Simulation summary

DFT-HSE06 gives KAgCuBr5 (C2/c) a highest Cu on-site moment magnitude within atom-centered spheres of 0.55 μ_B and a highest Ag on-site moment magnitude within atom-centered spheres of 0.23 μ_B.